Computed values

CoAg in R-3m by PBEsol+DMFT => Sommerfeld coefficient γ 91.86 mJ/(mol K²)
RhLaGe in P4/nmm, #129 by PBEsol+DMFT => Sommerfeld coefficient γ 6.273 mJ/(mol K²)
Ir2NiCo in P4/mmm, #123 by PBEsol+DMFT => Sommerfeld coefficient γ 24.832 mJ/(mol K²)
CoRu3V4 in P4/mmm, #123 by PBEsol+DMFT => Sommerfeld coefficient γ 63.936 mJ/(mol K²)
ordered RhCd0.5Hg1.5 in Cmmm, #65, uniaxial strain ε = -3% along [010] by PBEsol+DMFT => Sommerfeld coefficient γ 2.715 mJ/(mol K²)
Mo2Ta3V2C7 in R3m, #160 by PBEsol+DMFT => Sommerfeld coefficient γ 20.80 mJ/(mol K²)
Co6ZrP4 in P-6m2, #187, biaxially strained by +2.4% in the (10-10) plane by PBEsol+DMFT => Sommerfeld coefficient γ 26.91 mJ/(mol K²)
SnNi6Sb in P-3m1, #164, SL with (m, n) = (2, 2) by PBEsol+DMFT => Sommerfeld coefficient γ 15.488 mJ/(mol K²)
Mo3VS7Se in P3m1, #156 by PBEsol+DMFT => Sommerfeld coefficient γ 12.41 mJ/(mol K²)
Ru2Pt3 in R-3m by PBEsol+DMFT => Sommerfeld coefficient γ 13.450 mJ/(mol K²)
CuPd4Pt3 in I4/mmm, #139, at a pressure of 15 GPa by PBEsol+DMFT => Sommerfeld coefficient γ 24.344 mJ/(mol K²)
PtRu2 in R32, #155 by PBEsol+DMFT => Sommerfeld coefficient γ 10.590 mJ/(mol K²)
Nb2Ti2CN3 in P4mm, #99 by PBEsol+DMFT => Sommerfeld coefficient γ 8.640 mJ/(mol K²)
Rh2Fe2Ba2As3P in C2, #5, at a pressure of 4.5 GPa by PBEsol+DMFT => Sommerfeld coefficient γ 16.19 mJ/(mol K²)
Ni3N in P6322, +1.2% biaxial strain in the (10-10) plane by PBEsol+DMFT => Sommerfeld coefficient γ 8.348 mJ/(mol K²)
SnV3Ge5 in C2, #5 by PBEsol+DMFT => Sommerfeld coefficient γ 25.794 mJ/(mol K²)